DFT results

full-Heusler VCo2Sn
functional: MACE-MPA-0 (machine-learned potential)
cell volume V: 215.0 Å³
number of formula units Z: 4

WMoPt2 [Pmmm]
functional: DFT-HSE06
unit cell volume: 60.15 Å³
number of formula units Z: 1

D0a NbNi3
functional: PET-OMAD-S (machine-learned potential)
cell volume (8 atoms): 95.22 Å³

ZrAl2Ga [I4/mmm]
functional: DFT-r2SCAN
volume of the unit cell (Z = 2): 139.6 Å³

Ba3SrCa4Sn4 [Pm]
functional: DFT-HSE06
cell volume V (12 atoms): 451.3 Å³

Cd4SeTe3 [Pm]
functional: DFT-r2SCAN
cell volume (8 atoms): 268.8 Å³
volume per atom: 33.60 Å³

Sn2Cd2SeTe3 [Cmmm]
functional: DFT-PBEsol
unit cell volume: 443.7 Å³
number of formula units Z: 2

Ca2AlTaO6 [P21/c]
functional: HSE06+D3
unit-cell volume: 215.6 Å³
number of atoms in the cell: 20

Nd3Sc4Mg13 [P4mm]
functional: DFT-r2SCAN
unit cell volume (Z = 1): 495.2 Å³

Fr2TlInCl6 [Fm-3m]
functional: PBEsol+SOC
unit-cell volume (40 atoms): 1327 Å³
volume per atom: 33.19 Å³

bulk Janus 3R-MoSSe
functional: DFT (LDA)
conventional cell volume (hexagonal axes): 162.9 Å³
number of atoms in the cell: 9

Ba3CaMg [Cmcm]
functional: DFT-r2SCAN
cell volume: 1034 Å³
number of atoms in the cell: 20

SrPbFeNbO6 [F-43m]
functional: PBEsol+U
remark: not the ground state
unit-cell volume (40 atoms): 497.8 Å³

Cs2Cd2I5Br [I4/mmm]
functional: DFT-PBEsol
unit-cell volume: 792.6 Å³
number of atoms in the cell: 20

LiLaO2 [P4/nmm]
functional: r2SCAN+rVV10
cell volume V (8 atoms): 138.3 Å³
volume per atom: 17.29 Å³

Zr3Ti2Sn3C [P63/mcm]
functional: DFT-r2SCAN
volume of the unit cell (Z = 2): 337.7 Å³

Bi2S2Te [R3m]
functional: rev-vdW-DF2
unit cell volume (hexagonal axes, 15 atoms): 429.1 Å³

A15 Ta3Sb
functional: DFT-r2SCAN
unit-cell volume: 146.8 Å³
number of formula units Z: 2

MoCu3Zn2 [P4/mmm]
functional: DFT-PBEsol
unit cell volume: 75.68 Å³
number of formula units Z: 1

TiAl2Si [I4/mmm]
functional: HISS+SOC
unit-cell volume (8 atoms): 116.7 Å³

HB3O5 [P21]
functional: DFT-PBE
unit cell volume (18 atoms): 129.6 Å³

Cu3Al5 [C2/m]
functional: EAM (force field)
unit cell volume (Z = 2): 214.4 Å³

Ni3Sn-type Mn3Sn
functional: DFT-HSE06
cell volume V: 147.2 Å³
number of atoms in the cell: 8

Al2SeS [Pmn21]
functional: DFT-PBE
volume of the conventional unit cell (8 atoms): 204.1 Å³

Al3GaAs2Sb2 [C2]
functional: MACE-MPA-0 (machine-learned potential)
unit cell volume: 422.0 Å³
number of formula units Z: 2
volume per atom: 26.37 Å³

Mg2TeF2 [I4/mmm]
functional: PET-MAD-S 1.6 (machine-learned potential)
volume of the unit cell: 155.2 Å³
number of atoms in the cell: 10
volume per atom: 15.52 Å³

α-tin [Fd-3m]
functional: SCAN
cell volume V: 278.7 Å³
number of atoms in the cell: 8

Ti3TaAl2C2 [P3m1]
functional: r2SCAN+D3(BJ)-ATM+SOC
conventional cell volume (Z = 1): 110.3 Å³

Zr3WCoRuSi3 [Pm]
functional: DFT-PBE
unit-cell volume (9 atoms): 143.3 Å³

α-NbO2 [I41/a]
functional: MS2
unit cell volume: 1126 Å³
number of formula units Z: 32

Nb18N19 [P-4m2]
functional: DFT-r2SCAN
volume of the unit cell (37 atoms): 398.5 Å³

In2P2S2Te3Se3 [P1]
functional: PET-OMAD-S+D3(BJ) (machine-learned potential)
remark: doubtful: it relaxed to a cell whose proportions differ from the given one's by over 8%
cell volume: 316.6 Å³
number of atoms in the cell: 12